[r2SCAN+U] MgNiP2O7 (space group #2): elastic constant (C45) = -13.1 GPa, elastic constant (C46) = 6.0 GPa, elastic constant (C56) = -1.8 GPa
[r2SCAN+rVV10] NiPSe3 (space group #148): bulk modulus = 36 GPa
[DFT (r2SCAN)] intermetallic Sc3NiIr2Al3 (space group #189): colour CIELAB (L*) = 78, colour CIELAB (a*) = 1, colour CIELAB (b*) = -4, colour CIELAB (C*) = 4
[DFT (LDA)] copper chromium selenide CuCr5Se8 (space group #119), Co substituting for Cr (Co_Cr) (4-fold site), substitution level 1/10: density of states within about 0.4 eV of the Fermi level = 0.485 states/eV per atom, spin polarisation near the Fermi level = 31.45 %, net spin moment of the cell = 26.18 μB, largest spin moment on one atom = 3.699 μB
[DFT (r2SCAN)] intermetallic Mg2Pd3Zn2 (space group #65): absorption of a small sphere in water (400 to 700 nm) = 26 μm²/μm³, absorption of a small sphere in water (700 to 1350 nm) = 3.5 μm²/μm³
[HSE06 + SOC] barium silver tin sulfide BaAg2SnS4 (space group #23): undoped conductivity over relaxation time (900 K) = 0.00061 ×10¹⁸ per Ω m s
[DFT (r2SCAN)] intermetallic MgPtIn2 (space group #63): bulk modulus = 88 GPa
[DFT (r2SCAN)] calcium palladium indium oxide Ca2PdInO6 (space group #14): states at the Fermi level = 0.47 per eV per atom
[r2SCAN+rVV10] sodium barium arsenide Na4Ba3As4 (space group #71): electron mass (along b) = 0.21 m_e, electron mass (along a) = 0.63 m_e, electron mass (along c) = 29 m_e
[PET-MAD-S 1.6 (machine-learned potential)] CsTlZrF6 (space group P312): lowest optical phonon at the zone centre (negative if imaginary) = -43.20 cm⁻¹
[r2SCAN+U] yttrium manganese chromium oxide Y2MnCrO6 (space group #14): electron density of states mass = 4.5 m_e, effective density of conduction states at 300 K = 2.4e+20 per cm³, distance to the next conduction band of its spin = 0.00 eV, hole mass = 2.8 m_e, hole density of states mass = 6.0 m_e, effective density of valence states at 300 K = 3.7e+20 per cm³
[DFT (r2SCAN)] lanthanum gold antimonide LaAuSb2 (space group #129): resistivity rise at 300 K = 0.34 % per K, resistivity at 77 K = 7.7 μΩ cm, resistivity of 8nm wire along best of three axes at 300 K = 49 μΩ cm, current weighted mean free path at 300 K = 7.8 nm, Drude lifetime at 300 K = 6.7 fs, electronic thermal conductivity by Wiedemann Franz at 300 K = 21 W/(m K)
[BEEF-vdW] D022 TaAl3 (space group #139), Ag substituting for Al (Ag_Al) (site 1 of 2), substitution level 1/27: substitution energy = 1.29 eV
[DFT (r2SCAN)] intermetallic Fe5Ir4 (space group #139): largest spin moment within a sphere = 3.11 μB
[DFT (r2SCAN)] MgLu2HfO6 (space group R-3): lowest optical phonon at the zone centre (negative if imaginary) = 110.8 cm⁻¹
[DFT (r2SCAN)] intermetallic LaYAg (space group #107): permittivity at 633 nm (ε1) = -6.9, permittivity at 633 nm (ε2) = 19
[DFT (r2SCAN)] Na3In3GeO8 (space group #166): electron mass (in the ab plane) = 0.30 m_e, electron mass (along c) = 0.43 m_e
[r2SCAN+rVV10] magnesium tungsten oxide MgWO4 (space group #15): energy above hull = 81 meV/atom, cohesive energy = 6.22 eV/atom, density = 6.46 g/cm³, formation energy with spin-orbit coupling = -2.606 eV/atom; vs observed: MgWO4 (P2/c): density = 6.89 g/cm³, formation enthalpy = -1515.1 kJ/mol (298 K)
[r2SCAN+rVV10] R-3m Sb2Te2Se(0001) deposited on Fd-3m lanthanum zirconate (110): work of separation = 0.26 J/m², shortest distance across = 3.08 Å, interface dipole = 0.06 eV
[r2SCAN with HSE06 band edges] delafossite CuGaO2, Cu-on-Ga antisite (Cu_Ga), in the growth limit that most favours this defect (remark: further charges may be stable): formation energy with Fermi level at valence band top (charge -1) = 1.58 eV, formation energy with Fermi level at valence band top (charge -2) = 4.41 eV
[DFT (r2SCAN)] natrolite (Na2Al2Si3O10·2H2O): rms displacement at 298 K (O, a) = 0.118 Å, rms displacement at 298 K (O, b) = 0.116 Å, rms displacement at 298 K (O, c) = 0.117 Å
[DFT (r2SCAN)] magnesium cadmium selenide Mg3Cd4Se7 (space group #160), in the Mg3Zn4Se7 lattice: hole mass (harmonic mean over directions) = 0.421 m_e
[DFT (r2SCAN)] LaMg3Zn2 (space group C2/m): interband ε2 (3 eV) = 11, interband ε2 (5 eV) = 3.8
[DFT (r2SCAN)] Ti10NiSb5 (space group I422): plasma frequency = 1.95 eV, rms Fermi velocity = 1.95 ×10⁵ m/s, resistivity times mean free path = 27.8 ×10⁻¹⁶ Ω m², lowest plasma frequency = 1.36 eV, highest plasma frequency = 2.77 eV, resistivity times mean free path along best axis = 15.4 ×10⁻¹⁶ Ω m²